Calculated properties

Calculations on LiPd2Sb2Ti in I-42d, no. 122 with DFT (PBE) yield a unit cell volume (Z = 4) of 481.2 Å³.
With DFT (PBEsol), we obtain for BiO4Se2Y3 in Amm2, no. 38 a unit cell volume (Z = 2) of 347.4 Å³ and a volume per atom of 17.37 Å³.